Calculated properties

Task: estimate the r²SCAN result for tetragonal NaLaSn₂S₄ [#119] (gap: own, wavelength: 589, thickness: 500).
Answer: theoretical EP at the smallest direct gap 0.00 eV

Task: estimate the r²SCAN result for M-Nb₂O₅.
Answer: theoretical EP at the smallest direct gap 0.00 eV

Task: estimate the r2SCAN+rVV10 result for K2SnS3 [Cmc21] (gap: HSE06, wavelength: 589, thickness: 500).
Answer: theoretical EP at the smallest direct gap 0.00 eV

Q: What does r²SCAN give for Cd4N2Te [R3]?
A: The theoretical EP at the smallest direct gap is 3.32 eV and the theoretical absorption onset offset E_onset − Eg is 0.21 eV.